Calculated properties

* triclinic Rb3InP2 in P-1, No. 2: r2SCAN+rVV10 minimum indium–phosphorus bond distance d_min 2.41 angstrom, minimum rubidium–phosphorus bond distance d_min 3.23 angstrom, shortest Rb–Rb distance 3.32 angstrom
* monoclinic SnPtS2Se2 in C2/m, No. 12: DFT (LDA) formation energy -0.49 eV per atom